First-principles data

monoclinic BaHfB2O6 (space group #15) was studied in PBE, where its calculated density equals 5.87 g/cc, its decomposition energy ΔE_d (compound minus competing phases) equals 99 meV/atom and its crystal binding energy relative to isolated atoms equals 6.82 eV/atom.
orthorhombic SnZnCs2 (space group #51) was studied in r²SCAN, where its calculated density equals 3.45 g/cc, its decomposition energy ΔE_d (compound minus competing phases) equals 118 meV/atom and its crystal binding energy relative to isolated atoms equals 1.66 eV/atom.